First-principles data

Formula & Symmetry & Functional & Remark & Result \\
\hline
Au-Sn-In compound Au2Sn3In & P-6m2 & PBEsol & - & cell volume (Z = 1) 141.4 Å³ \\
Mn-Fe compound Mn6Fe7 & Cm & r2SCAN & - & unit-cell volume (Z = 2) 327.6 Å³ \\
ordered Si0.2Ge0.8 & R-3m & PET-OMat-S (machine-learned potential) & - & unit cell volume (hexagonal axes, 30 atoms) 693.5 Å³; volume per atom 23.12 Å³ \\
La-Rh-Ni-Zn compound LaRhNiZn & R3m & HSE03 & - & unit cell volume (hexagonal axes) 228.4 Å³; number of formula units Z 3 \\
Lu-Zr-Ti-Co compound LuZrTi4Co6 & I4/mmm & PBEsol & - & volume of the unit cell 328.0 Å³; number of atoms in the cell 24 \\
Ti6Sn2C5 (titanium tin carbide) & P-3m1 & r2SCAN & - & conventional cell volume 165.6 Å³; number of atoms in the cell 13 \\
titanium nitride & Pm-3m & PBEsol & - & cell volume (Z = 3) 68.28 Å³; volume per atom 11.38 Å³ \\
LaTi2BiO6 & I4mm & PET-OMat-S (machine-learned potential) & - & conventional cell volume 319.1 Å³; number of formula units Z 2 \\
Sc2S2Te & P-3m1 & SOGGA & - & volume of the conventional unit cell 109.4 Å³; number of atoms in the cell 5 \\
MgLa2GaN (magnesium lanthanum gallium nitride) & P4/mmm & HSE06 & - & unit cell volume 113.5 Å³; number of atoms in the cell 5 \\
ordered Hf0.75Zr0.25V2 & P3m1 & r2SCAN & - & volume of the unit cell 200.6 Å³; number of atoms in the cell 12; volume per atom 16.72 Å³ \\
La2YScO6 (lanthanum yttrium scandium oxide) & P-6m2 & MACE-MPA-0+D3(BJ) (machine-learned potential) & - & cell volume (10 atoms) 196.7 Å³ \\
Co8N (cobalt nitride) & Fm-3m & r2SCAN & - & volume of the conventional unit cell (Z = 4) 368.6 Å³; volume per atom 10.24 Å³ \\
L12-ordered CrPt3 & - & HSE06 & - & cell volume 59.17 Å³; number of formula units Z 1 \\
Fe-Co-Ga compound FeCo2Ga3 & P4/mmm & LDA & - & cell volume V 67.64 Å³; number of formula units Z 1; volume per atom 11.27 Å³ \\
TiPdGe & F-43m & LDA & - & cell volume 198.4 Å³; number of formula units Z 4; volume per atom 16.53 Å³ \\
Hf-Zr-Re compound HfZrRe4 & P63mc & r2SCAN & - & unit cell volume 206.3 Å³; number of formula units Z 2; volume per atom 17.19 Å³ \\
L21 Co2VGa & - & PBE0 & - & unit cell volume 191.8 Å³; number of atoms in the cell 16; volume per atom 11.99 Å³ \\
Co3PdSi4 (cobalt palladium silicide) & R3 & PBEsol & - & unit cell volume (hexagonal axes, Z = 3) 272.7 Å³ \\
magnesium tantalate & P-31m & PBE0 & - & cell volume V 105.5 Å³; number of formula units Z 1 \\
MgZn2Se3 (magnesium zinc selenide) & Cc & r2SCAN & - & conventional cell volume 573.6 Å³; number of atoms in the cell 24; volume per atom 23.90 Å³ \\
K2TaNbO6 (potassium tantalum niobium oxide) & Cm & PBEsol & - & volume of the conventional unit cell 255.0 Å³; number of atoms in the cell 20 \\
SrAg2S2 (strontium silver sulfide) & P-3m1 & LDA & - & cell volume V 103.6 Å³; number of atoms in the cell 5; volume per atom 20.73 Å³ \\
dichromium nitride & P42/mnm & mBEEF & - & cell volume V 57.54 Å³; number of formula units Z 2 \\
AlTaCl8 & P2 & LDA & - & unit cell volume (Z = 1) 248.9 Å³ \\
Ag3SbO4 & P-43n & vdW-DF3-opt1 & - & conventional cell volume (Z = 2) 241.8 Å³ \\
A15 Mo3Ir & - & MACE-MPA-0 (machine-learned potential) & - & conventional cell volume 121.8 Å³; number of formula units Z 2; volume per atom 15.23 Å³ \\
iron digermanide & I4/mcm & MACE-MPA-0 (machine-learned potential) & - & cell volume (Z = 4) 175.7 Å³ \\
Mn2VO3(PO4) & Cm & r2SCAN+U & - & volume of the unit cell (22 atoms) 265.1 Å³ \\
Ta-Co-Al compound TaCoAl2 & I4/mmm & PBEsol & not the ground state & volume of the conventional unit cell (Z = 2) 114.2 Å³ \\
Na3LiNb4O12 (sodium lithium niobium oxide) & C2 & r2SCAN & - & cell volume 539.4 Å³; number of atoms in the cell 40 \\
BaScAl & P4/nmm & SevenNet-l3i5 (machine-learned potential) & doubtful: it relaxed to a cell whose proportions differ from the given one's by over 8% & unit cell volume (6 atoms) 200.9 Å³ \\